Calculated properties

At the r²SCAN level, crystalline Co3Sn2 shows a volume change on forming from the elements of -12.1 %, a heat of formation of 13.95 kJ/mol, an energy above competing phases of 18.5 kJ/mol, a Young's modulus of 132 GPa, a bulk modulus of 124 GPa and a shear modulus of 50 GPa.

At the r²SCAN level, Eu2Y3S6 [C2/m] shows an energy above hull of 1 meV/atom, a cohesive energy of 5.56 eV/atom, a states at Fermi level of 0.22 per eV per atom, an unenhanced Sommerfeld coefficient of 5.7 mJ/(mol K²) and a density of 4.63 g/cm³.

At the PBEsol+DMFT level, ordered TiW0.5Mo0.5SSe3 [Pmm2] (ε_biax = -1% in the (010) plane) shows an electronic heat capacity coefficient γ of 7.236 mJ/(mol K²).

At the r²SCAN level, Eu2Cu6P5 [I4/mmm] shows a vibrational entropy (50 K) of 51 J/(mol K), a vibrational entropy (100 K) of 156 J/(mol K), a vibrational entropy (200 K) of 325 J/(mol K), a vibrational entropy (298 K) of 441 J/(mol K), a vibrational entropy (600 K) of 659 J/(mol K) and a vibrational entropy (1000 K) of 823 J/(mol K).

At the r²SCAN level, Mg4In5Ga [P-1] shows an energy above hull of 40 meV/atom, a cohesive energy of 2.26 eV/atom, a states at Fermi level of 0.37 per eV per atom, an unenhanced Sommerfeld coefficient of 8.6 mJ/(mol K²) and a density of 5.46 g/cm³.

At the r²SCAN level, Ca3Pt4Zn4 [Immm] shows an energy above hull of 35 meV/atom, a cohesive energy of 3.97 eV/atom, a states at Fermi level of 0.37 per eV per atom, an unenhanced Sommerfeld coefficient of 9.7 mJ/(mol K²), a density of 9.24 g/cm³ and a formation energy with spin-orbit coupling of -0.765 eV/atom.

At the r²SCAN level, TiCuAuZn [F-43m] shows an energy above hull of 64 meV/atom, a cohesive energy of 3.61 eV/atom, a states at Fermi level of 0.46 per eV per atom, an unenhanced Sommerfeld coefficient of 4.36 mJ/(mol K²), a density of 10.58 g/cm³ and a formation energy with spin-orbit coupling of -0.265 eV/atom.

According to PET-OMat, harmonic, on a structure that the potential relaxed and DFT didn't, ZrRu2O6 [Pmn21] has a ratio of the lowest phonon gap's upper edge to its lower (1 if there is no gap) by a learned potential of 1, a zero-point energy by a learned potential of 70.7 meV per atom and a vibrational entropy at 298 K by a learned potential of 150.3 J/(mol K).